Computed values

Calculations on δ-MoN [P63mc] with r2SCAN+D4 yield a volume of the conventional unit cell (Z = 8) of 159.4 Å³.
With r2SCAN+rVV10, we obtain for Hf4Nb3O18Ta [No. 1] a volume of the conventional unit cell of 265.2 Å³ and a number of formula units Z of 1.